Simulation summary

ScAl2B6 (P6/mmm) by vdW-DF3-opt2 -> volume of the unit cell 80.95 Å³, number of formula units Z 1
Cs3MoSe3 (C2/m) by r2SCAN+rVV10 -> volume of the unit cell (28 atoms) 1074 Å³